{"compound": "Si8C8H3", "space_group": "P63", "method": "HSE06", "bulk modulus in HSE06 [GPa]": 152, "shear modulus in HSE06 [GPa]": 126, "Young's modulus in HSE06 [GPa]": 297}